| Formula | Space group | System | Functional | Remark | Result |
|---|---|---|---|---|---|
| ScPdLiAl | I-4m2 | - | BEEF-vdW | - | density of states within about 0.2 eV of the Fermi energy 0.817 states/eV per atom; mean carrier speed at the Fermi energy 3.028 10⁵ m/s; VRH shear modulus G 43.55 GPa; VRH-averaged elastic modulus E 112.2 GPa; C11 124.1 GPa; C12 70.08 GPa |
| rock-salt HfC | - | +0.5% [110] uniaxial strain | rVV10 | - | density of states within about 0.2 eV of the Fermi energy 0.141 states/eV per atom; polarization-averaged intraband plasma energy 3.512 eV; direction-averaged resistivity scaling figure of merit (ρ_0λ) 27.45 10⁻¹⁶ Ω m²; strain energy 0.399 meV atom⁻¹; σ_uniaxial (tensile > 0) 2.075 GPa |
| CaFePtSi2 | I-4m2 | - | PBEsol+SOC | - | density of states within about 0.2 eV of the Fermi energy 0.436 states/eV per atom |
| Au5Se | P-62m | - | MS2 | - | density of states within about 0.2 eV of the Fermi energy 0.177 states/eV per atom |
| Ta2VN3 | Cm | in the Ta2NbN3 lattice | PBEsol | - | density of states within about 0.2 eV of the Fermi energy 0.081 states/eV per atom |
| BaSc4Ga5 | P4/mmm | - | r²SCAN | doubtful | density of states within about 0.2 eV of the Fermi energy 0.504 states/eV per atom |
| HfPd2 | Fddd | - | BEEF-vdW | - | density of states within about 0.2 eV of the Fermi energy 0.339 states/eV per atom |
| Cu3Al4 | R-3m | (11-20) surface, 4.2 Å film | r²SCAN | doubtful | density of states within about 0.2 eV of the Fermi energy 0.537 states/eV per atom |
| Pd2Ag2Zn | I4/mmm | - | r²SCAN-L | - | density of states within about 0.2 eV of the Fermi energy 0.244 states/eV per atom |
| Ta2WMo | P4/mmm | - | HSE06 | - | density of states within about 0.2 eV of the Fermi energy 0.614 states/eV per atom; mean carrier speed at the Fermi energy 7.684 10⁵ m/s |
| In3AuAl3Ge2 | P-62m | +2.4% equibiaxial strain in (10-10) | MS1 | - | density of states within about 0.2 eV of the Fermi energy 0.384 states/eV per atom |
| LaRuIrP2 | I-4m2 | - | HSE06 | - | density of states within about 0.2 eV of the Fermi energy 0.259 states/eV per atom; VRH shear modulus G 61.71 GPa; VRH-averaged elastic modulus E 161.3 GPa; C11 322.0 GPa; C12 120.3 GPa; C13 78.74 GPa |
| CaYAg2Ga4 | Amm2 | - | LDA+SOC | - | density of states within about 0.2 eV of the Fermi energy 0.341 states/eV per atom |
| Ag2Ni3Zn | P4/mmm | - | r²SCAN+rVV10 | - | density of states within about 0.2 eV of the Fermi energy 0.816 states/eV per atom |
| Bi-IV | - | -1.5% equibiaxial strain in (010) | mBEEF | - | density of states within about 0.2 eV of the Fermi energy 0.512 states/eV per atom |
| ZnTaPt2 | Pmm2 | - | HSE06 | - | density of states within about 0.2 eV of the Fermi energy 0.449 states/eV per atom; mean carrier speed at the Fermi energy 5.432 10⁵ m/s |
| W2NbSe6 | Cm | - | r²SCAN+D3(BJ) | - | density of states within about 0.2 eV of the Fermi energy 0.382 states/eV per atom |
| Ni6Ge2Si | P-62m | - | HSE06 | - | density of states within about 0.2 eV of the Fermi energy 0.235 states/eV per atom |
| NbPt2S6 | C2/m | - | r²SCAN+rVV10 | - | density of states within about 0.2 eV of the Fermi energy 0.527 states/eV per atom |
| ScZr2Au6(100) | C2/m | d_slab = 8.6 Å | HSE06 | - | density of states within about 0.2 eV of the Fermi energy 0.412 states/eV per atom |
| Zr4PdAu(110) | P4/mmm | d_slab = 7.0 Å | vdW-DF3-opt2 | - | density of states within about 0.2 eV of the Fermi energy 1.663 states/eV per atom |
| Zr4AsN2S(11-20) | P-6m2 | d_slab = 5.1 Å | r²SCAN | - | density of states within about 0.2 eV of the Fermi energy 0.319 states/eV per atom |
| Au2AgZn | Fm-3m | at 16 GPa | rSCAN | - | density of states within about 0.2 eV of the Fermi energy 0.243 states/eV per atom; mean carrier speed at the Fermi energy 14.85 10⁵ m/s |
| HfTiMoCu | P4mm | - | TM | - | density of states within about 0.2 eV of the Fermi energy 0.920 states/eV per atom; mean carrier speed at the Fermi energy 3.504 10⁵ m/s |
| Rh3IrAl4 | P4/mmm | -1% equibiaxial strain in (110) | LDA | - | density of states within about 0.2 eV of the Fermi energy 0.292 states/eV per atom |
| SbTe5 | P2/m | +2% equibiaxial strain in (001) | HSE06 | doubtful: the k-mesh, or the interpolation on it, may be too coarse | density of states within about 0.2 eV of the Fermi energy 0.355 states/eV per atom |
| YGe2 | I4_1/amd | in the YSi2 lattice | r²SCAN+SOC | - | density of states within about 0.2 eV of the Fermi energy 0.350 states/eV per atom |
| Ca5Pd2(001) | C2/c | d_slab = 7.6 Å | HSE06 | - | density of states within about 0.2 eV of the Fermi energy 0.484 states/eV per atom |
| ZrNb2C2 | - | (100) surface slab, roughly 10 angstroms thick, using the ordered phase's crystallographic axes, outermost carbon atoms replaced by germanium | v2-sregTM | - | density of states within about 0.2 eV of the Fermi energy 0.594 states/eV per atom |
| Cu2Ag | Fd-3m | - | AM05+SOC | doubtful: the average over energy may be far from the value at the Fermi level itself, and can even change the other way | density of states within about 0.2 eV of the Fermi energy 0.328 states/eV per atom |
| LuZnNO | P4/mmm | - | WC | - | density of states within about 0.2 eV of the Fermi energy 0.025 states/eV per atom |
| ScNi4Au | F-43m | +3.6% [111] uniaxial strain | r²SCAN | - | density of states within about 0.2 eV of the Fermi energy 0.956 states/eV per atom; strain energy 11.29 meV atom⁻¹; σ_uniaxial (tensile > 0) 7.705 GPa |